formula  space group  theory  result
CoPd12In3  P4/mmm  r²SCAN  In 5p orbital occupancy per atom 1.9; centre of gravity of the occupied In 5p states with respect to the Fermi energy -3.64 eV
monoclinic Rb2KCoF6  C2/m  r²SCAN+U  ρ_calc 3.71 g/cc